Q: What does PBEsol+SOC give for Ca<sub>2</sub>RuZnO<sub>6</sub> [I4/m, No. 87] (remark: another spin order may be lower)?
A: The magnetic moment per formula unit is 1.98 μB.

Q: What does LDA give for Ni<sub>3</sub>Au [Fm-3m, No. 225] (remark: another spin order may be lower)?
A: The magnetic moment per formula unit is 1.33 μB.

Q: What does r2SCAN+rVV10 give for Cs2Ge2Se5 [P-43m]?
A: The magnetic moment per formula unit is 0.00 μB.

Task: estimate the r²SCAN result for NaCoAs [P4/nmm, No. 129] (remark: the magnetic order is undecided).
Answer: magnetic moment per formula unit 0.00 μB

Q: What does r2SCAN+U give for θ-Al<sub>2</sub>O<sub>3</sub> [C2/m, No. 12]?
A: The magnetic moment per formula unit is 0.00 μB.

Q: What does HSE06 give for FeSn<sub>2</sub> [P4/mmm, No. 123] (remark: another spin order may be lower)?
A: The magnetic moment per formula unit is 2.37 μB.

Q: What does r2SCAN+rVV10 give for CsCuSnO<sub>3</sub> [C2/c, No. 15]?
A: The magnetic moment per formula unit is 0.00 μB.

Q: What does r2SCAN+rVV10 give for KAsF6 [P-3]?
A: The magnetic moment per formula unit is 0.00 μB.